First-principles data

Ba4SrFe3O12 [Im-3m] by r²SCAN+U => net spin moment 0.55 μB/atom
ZrFe4Ge2 [Pnnm] by DFT (r2SCAN) => net spin moment 1.40 μB/atom
ScCoC [P42/mmc] by DFT (r2SCAN) => net spin moment 0.00 μB/atom
Ti2W13Fe [R-3m] by DFT (r2SCAN) => net spin moment 0.10 μB/atom
LuAu2ScSe2S2 [Pmc21] by r²SCANh => net spin moment 0.00 μB/atom
Ba2LaCu3O7 [P4mm] by DFT (r2SCAN) => net spin moment 0.00 μB/atom
RhInSb2 [P1] by r²SCAN+rVV10 => net spin moment 0.00 μB/atom
Sr2NiN2 [I4/mmm] by DFT (r2SCAN) => net spin moment 0.00 μB/atom
IrNi5 [Cm], (010) surface, 5.1 Å film by hybrid DFT (HSE06) => net spin moment 0.93 μB/atom
hexagonal Mn5Si3 [P63/mcm] by revPBE+D3 (remark: in its own antiferromagnetic order) => net spin moment 0.00 μB/atom
Gd3Co2Ge4 [C2/m] by DFT (r2SCAN) => net spin moment 0.00 μB/atom
YIn3N4 [I-42m] by HSE06+D3 => net spin moment 0.00 μB/atom
CaCu2F6 [I4/mmm] by r²SCAN+U => net spin moment 0.00 μB/atom
Cs6ZnTl6Ge6 [Pa-3] by DFT (r2SCAN) => net spin moment 0.00 μB/atom
VFePdPt [I-4m2] by DFT (r2SCAN) => net spin moment 0.30 μB/atom
KNi20N4 [P4/mmm] by DFT (r2SCAN) (remark: the magnetic order is undecided) => net spin moment 0.34 μB/atom